{"compound": "tetragonal WZnMg2N4", "space_group": "I-42m, tetragonal", "method": "r²SCAN", "ω_max [cm^-1]": 918, "⟨ωph⟩ [cm^-1]": 406, "Debye temperature θD from the average phonon frequency [K]": 779, "largest gap in the phonon spectrum [cm^-1]": 107, "vibrational energy at 0 K [meV/atom]": 75.5, "isochoric specific heat capacity (298 K) [J g⁻¹ K⁻¹]": 0.405}
{"compound": "C12H19N3O2", "space_group": "P-1", "method": "r2SCAN+rVV10", "energy above the convex hull [meV/atom]": 118, "E_coh [eV per atom]": 4.60, "density [g/cm³]": 1.35}
{"compound": "cubic PdSr2Ba6", "space_group": "Fm-3m, cubic", "method": "r²SCAN", "average Bader volume of Ba [Å3]": 51.9, "average Bader volume of Sr [Å3]": 86.3, "average Bader volume of Pd [Å3]": 45.5}
{"compound": "RhAu8", "space_group": "I4/mmm", "system": "(100) surface, 8.6 Å film", "method": "HSE06", "remark": "doubtful: it includes the strain energy of another functional's geometry", "surface energy [J/m²]": 1.1}
{"compound": "orthorhombic MgCuCsF6", "space_group": "Imma, orthorhombic", "method": "r²SCAN", "calculated VBM–CBM gap [eV]": 1.7}
{"compound": "orthorhombic PO2F", "space_group": "P2_12_12_1, orthorhombic", "method": "r2SCAN+rVV10", "conduction-band density-of-states effective mass [mₑ]": 0.58, "effective conduction band density of states (300 K) [per cm³]": 1.1e+19, "energy difference between the first and second conduction bands [eV]": 1.27, "effective mass of holes [mₑ]": 5.2, "valence-band density-of-states effective mass [mₑ]": 9.7, "effective valence band density of states (300 K) [per cm³]": 7.6e+20}
{"compound": "monoclinic NbAg3La2Ca3F18", "space_group": "Pm, monoclinic", "method": "r²SCAN", "B0 [GPa]": 78}
{"compound": "monoclinic Ga4Zn2Sr3", "space_group": "C2/m, monoclinic", "method": "r²SCAN", "real part of the dielectric function at 633 nm": -8.0, "imaginary part of the dielectric function at 633 nm": 9.1}
{"compound": "Sr3MgTa2O9", "space_group": "P-3m1", "system": "electrons", "method": "r2SCAN + spin-orbit coupling", "highest power factor normalised by the relaxation time at room temperature with a Seebeck coefficient of magnitude no less than 100 microvolts per K [×10¹⁰ W/(m K² s)]": 4.1}
{"compound": "monoclinic Ba2O2F2", "space_group": "C2/m, monoclinic", "method": "diffusion Monte Carlo on cohesion (with LDA's fixed nodes)", "cohesive energy E_coh from diffusion quantum Monte Carlo [eV per atom]": 4.96}
{"compound": "rhombohedral Pt12NiCo6", "space_group": "R-3, rhombohedral", "method": "r²SCAN", "magnetization [T]": 0.77, "spin polarization at the Fermi level [%]": -47}
{"compound": "monoclinic Sn2CuAs3", "space_group": "Cc, monoclinic", "system": "(010) slab", "method": "r²SCAN", "remark": "on (010), next to As and Sn", "Ea(H2(g) dissociative adsorption, r2SCAN) [eV]": 0.5, "E_ads(dissociated H2, adjacent fragments, r2SCAN) [eV]": -0.58, "energy of the H2 dissociation transition state with the r2SCAN functional [eV]": 0.50}
{"compound": "orthorhombic BiTi2O", "space_group": "Cmcm, orthorhombic", "method": "r²SCAN", "remark": "the magnetic order is undecided", "net spin moment [Bohr magnetons per atom]": 0.2}
{"compound": "TmIr3B2", "space_group": "P6/mmm", "system": "(0001) surface, ending in half a plane of TmB2 over 3 Ir", "method": "r²SCAN", "direction-averaged surface stress (tensile positive) [N/m]": -1.4}
{"compound": "glassy 95SiO2–5GeO2 (mol%)", "method": "r2SCAN+rVV10", "remark": "a learned potential made the glass; the cells have voids", "harmonic lattice specific heat CV at 500 K [J g⁻¹ K⁻¹]": 0.938, "harmonic lattice specific heat CV at 600 K [J g⁻¹ K⁻¹]": 1.00}
{"compound": "In2Fe2STe3", "space_group": "P3m1", "method": "PBEsol+SOC", "net spin moment [Bohr magnetons per atom]": 0.6}
{"compound": "HfSSe/GaS heterobilayer", "method": "r2SCAN+rVV10", "binding energy between the layers [meV Å⁻²]": 13.3, "interlayer distance d [Å]": 3.44, "interface dipole [eV]": 0.0748}
{"compound": "Sc2PtSn2", "space_group": "C2/m", "method": "r²SCAN", "interband ε2 averaged over 800–2500 nm": 29}
{"compound": "LiBa3TcO6", "space_group": "C2/c", "method": "r²SCAN", "EFG Vzz (Li) [×10²¹ V/m²]": -0.187, "EFG asymmetry (Li)": 0.17, "magnitude of CQ(Li) [MHz]": 0.181, "highest ν_NQR(Li) [MHz]": 0.091, "EFG Vzz (Tc) [×10²¹ V/m²]": -8.90, "EFG asymmetry (Tc)": 0.27}
{"compound": "monoclinic Pt5Ge", "space_group": "C2/m, monoclinic", "method": "r²SCAN", "E_form [eV per atom]": -0.1}
{"compound": "PtIn6Ga2O8", "space_group": "Fm-3m", "method": "r²SCAN", "EFG Vzz (Pt) [×10²¹ V/m²]": 0.00, "EFG Vzz (In) [×10²¹ V/m²]": -14.9, "EFG asymmetry (In)": 0.00, "magnitude of CQ(In) [MHz]": 279, "highest ν_NQR(In) [MHz]": 46.5, "EFG Vzz (Ga) [×10²¹ V/m²]": 0.00}
{"compound": "orthorhombic Zn3CaBa2", "space_group": "Cmmm, orthorhombic", "method": "r²SCAN", "orbital-resolved DOS at EF for Ba 5d (eV⁻¹ per Ba atom)": 0.96, "orbital-resolved DOS at EF for Ca 3d (eV⁻¹ per Ca atom)": 0.60, "orbital-resolved DOS at EF for Zn 3d (eV⁻¹ per Zn atom)": 0.005}
{"compound": "beta-InSe", "space_group": "P63/mmc", "system": "at 600 K", "method": "r2SCAN+rVV10", "cubic-to-harmonic force ratio in percent at classical thermal displacements": 27, "percent 4-phonon contribution to τ⁻¹ of heat-carrying phonons": 27, "coherence contribution to lattice thermal conductivity in percent": 2}
{"compound": "monoclinic V3SBr4Cl3", "space_group": "Cm, monoclinic", "method": "HSE06", "maximum magnitude of the atomic-sphere moment μ(V) [Bohr magnetons]": 1.74}
{"compound": "tetragonal Sn2Sc2La2O", "space_group": "I4/mmm, tetragonal", "method": "r²SCAN", "EFG Vzz (La) [×10²¹ V/m²]": 4.73, "EFG asymmetry (La)": 0.00, "magnitude of CQ(La) [MHz]": 23.5, "highest ν_NQR(La) [MHz]": 5.04, "EFG Vzz (Sc) [×10²¹ V/m²]": -1.46, "EFG asymmetry (Sc)": 0.43}
{"compound": "PbO", "space_group": "P212121", "system": "(010) surface, 8.2 Å film", "method": "LDA", "remark": "doubtful: it includes the strain energy of another functional's geometry", "surface energy [J/m²]": 0.5}
{"compound": "C10H12Br4N2Pb", "space_group": "C2/m", "method": "r2SCAN+rVV10", "Pb 6p orbital occupancy per atom": 1.1, "centre of gravity of the occupied Pb 6p states with respect to the top of the valence band [eV]": -2.44, "C 2p orbital occupancy per atom": 2.6, "centre of gravity of the occupied C 2p states with respect to the top of the valence band [eV]": -5.90, "Br 4p orbital occupancy per atom": 5.6, "centre of gravity of the occupied Br 4p states with respect to the top of the valence band [eV]": -1.47}
{"compound": "F-43m CdSe(100) on I4/m Ga2Te5(121)", "method": "r2SCAN+rVV10 with HSE06 band edges", "band offset VBM(film) − VBM(substrate) [eV]": -0.06, "band offset CBM(film) − CBM(substrate) [eV]": -0.17}
{"compound": "GeSi3", "space_group": "Pm", "system": "neutral Si vacancy (site 11 of 12), 32-atom cell", "method": "PBEsol", "average outward breathing displacement of the defect's nearest neighbours [Å]": -0.169, "largest atomic shift in the host crystal [Å]": 0.338}
{"compound": "Mg2YZn4", "space_group": "I4/mmm", "method": "r2SCAN+rVV10+SOC", "electronic density of states near the Fermi level (within about 0.2 eV) [states/eV per atom]": 0.335}
{"compound": "monoclinic NpRb2I2Br4", "space_group": "C2/m, monoclinic", "method": "r2SCAN+rVV10", "valence-band hole effective mass at an angle of 22° to the reciprocal axis c* [mₑ]": 1.0, "effective mass of holes in the b direction [mₑ]": 4.7}
{"compound": "cubic Sm3Sb5O12", "space_group": "I-43m, cubic", "method": "r²SCAN", "F_vib(50 K) [meV/atom]": 56, "F_vib(100 K) [meV/atom]": 53, "F_vib(200 K) [meV/atom]": 41, "F_vib(298 K) [meV/atom]": 20, "F_vib(600 K) [meV/atom]": -82, "F_vib(1000 K) [meV/atom]": -274}